## Ti6Al2N in I4/mmm, No. 139
DFT (r2SCAN) results
cell volume V: 271.6 Å³
number of formula units Z: 2

## NaAuO2 in C2/c
DFT (r2SCAN) results
unit cell volume: 242.6 Å³
number of atoms in the cell: 16
volume per atom: 15.16 Å³

## RbSrAcCl6 in P-31c, No. 163
r2SCAN+rVV10 results
cell volume V: 651.2 Å³
number of atoms in the cell: 18

## In2FeF4 in I4/mmm, No. 139
DFT-PBEsol results
cell volume V (14 atoms): 227.7 Å³

## ordered Hf0.5Zr0.5O2 in Cmmm, No. 65
DFT-PBE results
cell volume V (12 atoms): 153.0 Å³

## TiSnSe4 in P2/m, No. 10
PBE+D3(BJ) results
unit cell volume: 139.8 Å³
number of formula units Z: 1

## Sr2CaZnGaAsO4 in P4/nmm, No. 129
DFT (r2SCAN) results
unit cell volume: 310.0 Å³
number of formula units Z: 2

## TeO3 in R-3c, No. 167
PET-MAD-S 1.6 (machine-learned potential) results
unit cell volume (hexagonal axes, 24 atoms): 277.4 Å³

## ZrSe2 in Fm-3m
DFT-PBEsol results
unit cell volume (Z = 4): 278.5 Å³

## In2GaAlP3Sb in Pmm2
DFT (r2SCAN) results
unit-cell volume: 199.5 Å³
number of atoms in the cell: 8
volume per atom: 24.94 Å³

## Sr2PbTiO6 in P4/mmm, No. 123
SevenNet-0 (machine-learned potential) results
cell volume: 139.6 Å³
number of formula units Z: 1

## TaIrSi in F-43m, No. 216
WC results
volume of the conventional unit cell: 206.2 Å³
number of formula units Z: 4

## Pt3Zn3SiSn in Amm2
PET-OMAD-S (machine-learned potential) results
cell volume: 243.5 Å³
number of formula units Z: 2

## Ti2Te in P6_3/mmc, No. 194
HISS+SOC results
unit cell volume: 117.0 Å³
number of atoms in the cell: 6

## ordered IrSbSe0.25S0.75 in R3, No. 146
hybrid DFT (HSE06) results
unit cell volume (hexagonal axes, 36 atoms): 672.8 Å³
volume per atom: 18.69 Å³

## pyrochlore Y2Ti2O7
DFT (r2SCAN) results
volume of the unit cell (Z = 8): 1029 Å³
volume per atom: 11.69 Å³